[PET-OMat-S (machine-learned potential)] Sc2Pd3Al (P-3m1, no. 164): unit cell volume = 203.4 Å³, number of formula units Z = 2, volume per atom = 16.95 Å³
[r2SCAN] Lu6MgNi2 (Immm, no. 71): cell volume (Z = 4) = 843.1 Å³
[CHGNet 0.3.0 (machine-learned potential)] La2Zr2O7 (C2/m): unit-cell volume = 411.1 Å³, number of atoms in the cell = 22, volume per atom = 18.69 Å³
[HSE12s] NbVSe5 (C2, no. 5): unit-cell volume (28 atoms) = 628.0 Å³